compound	symmetry	theory	remark	result
WReS4	P-6m2	DFT-LDA	-	total spin moment per formula unit 0.11 μB
tetragonal barium beryllium sulfide BaBeS2	I-42d	r²SCAN	-	total magnetic moment 0.00 μB/formula unit
tetragonal Mg-Sc-Co compound Mg2Sc2Co	I4/mmm	LAK	doubtful: it relaxed to a cell whose proportions differ from the given one's by over 8%; other calculations of this phase find no net moment	magnetic moment 1.07 μB/formula unit
orthorhombic BaP2N4	Ama2	r²SCAN	-	total spin moment 0.00 μB/formula unit
W5Si3-type Cr5Si3	-	HSEsol	-	net magnetic moment 0.37 μB per formula unit
tetragonal indium thorium iodide InThI	P4/nmm	r²SCAN+rVV10	-	magnetic moment per formula unit 0.00 μB
Mo5TcGe6Si6	P2/c	r²SCAN	-	net moment 0.00 μB/formula unit
trigonal Li-Pd-Ni compound LiPd2Ni9	P-3m1	GGA-PBEsol	another spin order may be lower	total spin moment 5.85 μB/formula unit
orthorhombic TlHfO(AsO4)	Pna21	r²SCAN	-	net moment per formula unit 0.00 μB
CaN4	Pnma	GGA-PBEsol	-	net moment 0.00 μB/formula unit
PtFe	R-3m	DFT-LDA	-	M_tot per f.u. 3.04 μ_B
Ba2La2FeCrTi2O12	Pm	r²SCAN	the magnetic order is undecided	net moment per formula unit 2.0 μB
elpasolite Cs2KVF6	-	r²SCAN	-	M_tot per f.u. 2.0 μ_B
rhombohedral sodium lithium lead fluoride NaLiPb2F6	R3	r²SCAN+rVV10	-	magnetic moment 0.00 μB/formula unit
triclinic NbTe2Cl5	P-1	r²SCAN+rVV10	the magnetic order is undecided	total spin moment 0.00 μB/formula unit
chlorargyrite (silver chloride)	-	vdW-DF-cx	-	M_tot per f.u. 0.00 μ_B